Computed values

With PBE0@PBE, we obtain for ZnTa<sub>2</sub>O<sub>6</sub> [#12] (at 15 GPa) a calculated minimum direct band gap of 6.327 eV. In experiments on ZnTa2O6 (Pbcn) at ambient pressure, the band gap is 4.36 eV.
With r2SCAN+rVV10, we obtain for Cu<sub>2</sub>MnTe<sub>2</sub> [#12] a D<sub>calc</sub> of 6.22 g/cc, a formation energy with respect to competing phases of 33 meV/atom and an E<sub>coh</sub> of 3.58 eV atom⁻¹.
Calculations on ScI3 [R-3] with a calculation of effective masses (r2SCAN on HSE06+D3's structure, without spin-orbit coupling) yield a m<sub>h</sub>* along the lightest direction of 0.48 mₑ, a m<sub>h</sub>* along the heaviest direction of 1.61 mₑ, a splitting between the top two valence bands at the VBM of 0.05 eV, a minimum CB to CB+1 separation ΔE<sub>min</sub> around the CBM of 0.01 eV, a minimum VB1–VB2 splitting over states near the VBM of 0.00 eV and a mean m* of the heavier charge carrier (r²SCAN) of 2.17 mₑ.
With PET-OMAD-S (machine-learned potential), we obtain for ordered Mg<sub>0.25</sub>Cd<sub>0.75</sub>Ag [#229] an average volume per atom of 18.0 A^3/atom.
Calculations on Ca<sub>3</sub>Ir(CN)<sub>3</sub> [#176] with DFT (r2SCAN) yield a formation energy from the elements of -0.75 eV atom⁻¹.
Calculations on LiGaCl4 [I-4] with hybrid DFT (HSE06) yield a calculated E<sub>g</sub> of 6.18 eV.
With r2SCAN+rVV10, we obtain for Ge<sub>7</sub>Sb<sub>2</sub>Se<sub>10</sub> [#8] a formation energy from the elements of -0.21 eV atom⁻¹.
Calculations on LaTh<sub>2</sub>O<sub>4</sub>N [#160] with DFT (r2SCAN) yield a calculated E<sub>g</sub> of 3.28 eV.
With DFT-PBE, we obtain for KLi<sub>2</sub>S<sub>2</sub> [#139] a max. atomic moment of 0.23 Bohr magnetons, a saturation magnetization of 0.00 T and an energy of the lowest non-ferromagnetic order relative to the ferromagnetic state of -10 meV per magnetic atom.
With MACE-MPA-0 (machine-learned potential), we obtain for NbWMoNi [#216] (remark: without LO-TO splitting) a highest-frequency Γ mode without LO–TO splitting of 185 cm-1.
Calculations on Nb3In [Pm-3n] with DFT-PBEsol yield a D<sub>calc</sub> of 8.995 g/cc, an average nearest-neighbor distance ⟨d<sub>NN</sub>⟩ of 2.706 Å, a unit cell dimension a of 5.257 Å and an average nearest-neighbor distance at the 12-coordinate In site of 2.939 Å. Experiment gives it a = 5.303 Å (A15).
With rev-vdW-DF2, we obtain for GeBi<sub>3</sub>SbS<sub>7</sub> [#156] a direction-averaged hole mass m<sub>h</sub> (harmonic mean) of 0.322 mₑ.
Calculations on RuAl [#221] (at the lattice parameters of NiAl) with DFT (r2SCAN) yield a density of states within about 0.2 eV of the Fermi energy of 0.624 states/eV per atom and a mean magnitude of the group velocity on the Fermi surface of 6.802 10⁵ m/s.
Calculations on Si with DFT-PBE yield a bulk modulus B of 89 GPa. Experiment gives it a bulk modulus of 98 GPa (isothermal).
Calculations on half-Heusler ZrNiBi with DFT (r2SCAN) yield a formation energy from the elements of -0.37 eV atom⁻¹.
Calculations on MoZrTiN<sub>3</sub> [#107] with DFT-PBEsol yield a softest optical mode frequency at q = 0 (negative if unstable) of 79.02 cm-1.
Calculations on Hg6(PF6)Te4F3 [R-3] with r2SCAN with independent particles and HSE06's gap, at 589 nm yield a birefringence Δn at 589 nm for a photon energy below the direct gap of 0.014 and a real part of the refractive index at 589 nm (provided the direct gap exceeds the photon energy) of 2.17.
Calculations on BeF<sub>2</sub> [#175] with r2SCAN+rVV10 yield a min. optical phonon freq. (Γ point) of 28 cm-1 and a highest Γ-point phonon frequency including LO–TO splitting of 981 cm-1.
Calculations on Al<sub>3</sub>S<sub>2</sub> [#155] with DFT (LDA) yield a softest optical mode frequency at q = 0 (negative if unstable) of 98.62 cm-1.
Calculations on LaGa(BO3)2 [R-3c] with DFT (r2SCAN) yield a net spin moment of 0.00 μB per atom.
Calculations on AgBiSBr<sub>2</sub> [#63] with r2SCAN+rVV10 yield a D<sub>calc</sub> of 6.54 g/cc and an E<sub>coh</sub> of 2.92 eV atom⁻¹.
Calculations on Al<sub>3</sub>P<sub>2</sub>As [#119] with DFT-PBEsol yield a transverse wave speed c<sub>T</sub> in a polycrystalline solid of 3.920 km/s and a Debye temperature Θ<sub>D</sub> from the average sound velocity of 469.1 K.
Calculations on omega-phase Ti (under biaxial strain of -1.5% in the (0001) plane, other dimensions fixed) with DFT-PBEsol yield an average nearest-neighbor distance ⟨d<sub>NN</sub>⟩ of 2.645 Å, a shortest Ti–neighbor distance in the first coordination shell of 2.567 Å and a longest Ti–neighbour distance in the first coordination sphere of 2.924 Å.
With DFT-PBEsol, we obtain for BaMg<sub>2</sub>P<sub>2</sub> [#164] a bulk modulus B of 55 GPa.